First-principles data

Formula	Space group	Theory	Strongest IR peak position [cm^-1]	Band strength A of the most intense IR absorption [km/mol]	Total intensity of the IR-active modes [km/mol]	Maximum polar LO phonon wavenumber [cm^-1]
Cs2TlVF6	R-3m	r2SCAN+U and HSE06	463	1663	3095	551
NiScTeO<sub>6</sub>	P4<sub>2</sub>nm, #102	r2SCAN+U and HSE06	467	2697	7780	762